DFT results

1. SnPb₃TeSSe₂ (C2/m): MACE-MPA-0 (machine-learned potential) volume 30 Å³/atom